First-principles data

OsTlHCl6 (Cm) by r2SCAN+rVV10 => electron band mass 9.50 m0
MgZnGa6 (P4/mmm) by DFT-r2SCAN => real dielectric function ε1(633 nm) -21, imaginary part of the relative permittivity at 633 nm 38
CuNiSc (Imma), (103) face, without spin polarization by DFT-r2SCAN => specific surface energy 1.74 J m-2
Sr3BaSb2O (I4mm) by v2-sregTM => electron band mass 0.22 m0
PaK2S3 (C2/m) by r2SCAN+rVV10 => E above hull 0.0 meV atom⁻¹, energy of cohesion 4.79 eV per atom, theoretical density 4.03 g/cc, E_form (SOC) -1.802 eV per atom
FeZnGeO4 (P4122) by r2SCAN+U => calculated E_gap 1.37 eV
UNCl (P4/nmm), at 300 K by DFT-r2SCAN => a-axis phonon thermal conductivity κph 8.3 W m-1 K-1, κL along b 8.3 W m-1 K-1, κL along c 0.85 W m-1 K-1
C13H14FIN2 (P-1) by r2SCAN+rVV10 => E above hull 258 meV atom⁻¹, energy of cohesion 4.76 eV per atom, theoretical density 1.83 g/cc, E_form (SOC) -0.087 eV per atom